Ni2AuTeO6 [P1]; DFT-HSE06; phonon mean free path at 50% cumulative lattice thermal conductivity at 300 K (BTE, HSE06) 51.7 nm; fractional four-phonon scattering rate Γ$_{4}$/Γ$_{tot}$ of heat-carrying phonons at 300 K from the HSE06 Boltzmann transport equation (BTE) 9.2 %
Ba$_{2}$NiWO$_{6}$ [Fm$\bar{3}$m]; DFT-HSE06; phonon mean free path at 50% cumulative lattice thermal conductivity at 300 K (BTE, HSE06) 22.3 nm; fractional four-phonon scattering rate Γ$_{4}$/Γ$_{tot}$ of heat-carrying phonons at 300 K from the HSE06 Boltzmann transport equation (BTE) 7.9 %
LaCr$_{3}$(BO$_{3}$)$_{4}$ [R32]; DFT-HSE06; phonon mean free path at 50% cumulative lattice thermal conductivity at 300 K (BTE, HSE06) 22.5 nm; fractional four-phonon scattering rate Γ$_{4}$/Γ$_{tot}$ of heat-carrying phonons at 300 K from the HSE06 Boltzmann transport equation (BTE) 14.0 %
CoSn(BO$_{3}$)$_{2}$ [R$\bar{3}$]; DFT-HSE06; phonon mean free path at 50% cumulative lattice thermal conductivity at 300 K (BTE, HSE06) 51.5 nm; fractional four-phonon scattering rate Γ$_{4}$/Γ$_{tot}$ of heat-carrying phonons at 300 K from the HSE06 Boltzmann transport equation (BTE) 4.0 %